DFT results

1. amorphous B2Ti2O7 on GaN: DFT (r2SCAN) (remark: a learned potential made the glass) density of the dielectric 2.40 g cm⁻³, insulator ε∞ 3.13
2. a-Be0.8Sr0.2O/4H-SiC interface: DFT (r2SCAN) (remark: a learned potential made the glass) density of the dielectric 3.185 g cm⁻³, insulator ε∞ 2.807